DFT results

We ran r²SCAN on Ba2CuNi3P8 in P-4m2 and found that its unit cell volume is 249.1 Å³ and its number of formula units Z is 1. When Ni2GeSi in Pmn21 is calculated with PET-OMat-S (machine-learned potential), the unit cell volume is 102.9 Å³ and the number of atoms in the cell is 8. When GdPd2O4 in I41/a is calculated with r²SCAN, the unit cell volume (Z = 4) is 338.0 Å³. When ZnHg3STe3 in Pmm2 is calculated with PET-OMAD-S (machine-learned potential), the unit cell volume is 241.3 Å³ and the number of atoms in the cell is 8. When Ba2ScAuS6 in Fm-3m is calculated with r²SCAN, the unit cell volume is 957.5 Å³ and the number of formula units Z is 4. We ran r²SCAN on IrB (iridium monoboride) in P-6m2 and found that its unit cell volume is 21.52 Å³ and its number of formula units Z is 1. When La2Ir2Ga in Cmce is calculated with r²SCAN, the unit cell volume (Z = 4) is 443.6 Å³ and the volume per atom is 22.18 Å³. We ran HSE on Rb2SnH5F in I4mm and found that its unit cell volume (18 atoms) is 324.1 Å³. We ran BEEF-vdW on In2AlGaSe4 in I-42m and found that its unit cell volume is 441.8 Å³ and its number of formula units Z is 2. When YSi3 in Pm-3m is calculated with LDA, the unit cell volume is 67.20 Å³, the number of atoms in the cell is 4 and the volume per atom is 16.80 Å³. When Mg2TaN3 in C2/c is calculated with LDA, the unit cell volume is 288.6 Å³ and the number of formula units Z is 4. We ran LDA on SnGeTe2 in P4/mmm and found that its unit cell volume is 110.8 Å³ and its number of atoms in the cell is 4. When Ba2CdSeO6 in Fm-3m is calculated with SevenNet-0 (machine-learned potential), the unit cell volume is 570.7 Å³, the number of atoms in the cell is 40 and the volume per atom is 14.27 Å³. When Hg3Cd3SeTe5 in P3m1 is calculated with r2SCAN+D4+SOC, the unit cell volume (12 atoms) is 405.2 Å³ and the volume per atom is 33.76 Å³. We ran GGA-PBEsol on cubic gallium nitride and found that its unit cell volume is 94.71 Å³ and its number of formula units Z is 4. We ran GGA-PBE on BaZnSbF in P4/nmm and found that its unit cell volume (8 atoms) is 197.8 Å³ and its volume per atom is 24.72 Å³. When Rb2PbCl4 in C2/m is calculated with PET-OMat-S (machine-learned potential) (remark: doubtful: it relaxed to a cell whose proportions differ from the given one's by over 8%), the unit cell volume is 494.5 Å³, the number of atoms in the cell is 14 and the volume per atom is 35.32 Å³. We ran r2SCAN+SOC on Hf2MoSi2 in P4/mbm and found that its unit cell volume (10 atoms) is 165.7 Å³ and its volume per atom is 16.57 Å³. When InGaNAs in P3m1 is calculated with GGA-PBE, the unit cell volume is 158.5 Å³ and the number of atoms in the cell is 8. When In3GaAl2Sb6 in P3m1 is calculated with r²SCAN, the unit cell volume is 385.9 Å³ and the number of formula units Z is 1. When ScAgSn in Amm2 is calculated with HSE, the unit cell volume (6 atoms) is 125.8 Å³. We ran r2SCAN+D3(BJ) on PdSnS4 in C2/m and found that its unit cell volume (12 atoms) is 246.3 Å³. We ran PET-OMAD-S (machine-learned potential) on Ba3HfZr2O9 in Cmmm and found that its unit cell volume (30 atoms) is 435.9 Å³. We ran r2SCAN+D3(BJ) on 1T-SnSe2 in P-3m1 and found that its unit cell volume (3 atoms) is 78.93 Å³. We ran r²SCAN on Cu2Al3 in P-3m1 and found that its unit cell volume (5 atoms) is 72.70 Å³. When HgAl4 in Pmmn is calculated with r²SCAN, the unit cell volume is 357.8 Å³ and the number of formula units Z is 4. When CaFe2Si2 in I4/mmm is calculated with r²SCAN, the unit cell volume (10 atoms) is 156.0 Å³. When Ca3SiO in Imma is calculated with GGA-PBEsol, the unit cell volume (20 atoms) is 404.5 Å³. We ran r2SCAN+rVV10 on MoP2 (molybdenum diphosphide) in C2/m and found that its unit cell volume is 174.6 Å³ and its number of formula units Z is 4. We ran r²SCAN on HfZr2TiSe8 in I-42m and found that its unit cell volume is 571.1 Å³, its number of formula units Z is 2 and its volume per atom is 23.80 Å³. We ran r2SCAN+rVV10 on BaCaZn in Cmcm and found that its unit cell volume (Z = 4) is 457.7 Å³. When BaAg2VSe2S2 in C2 is calculated with GGA-PBEsol, the unit cell volume (16 atoms) is 382.0 Å³ and the volume per atom is 23.88 Å³.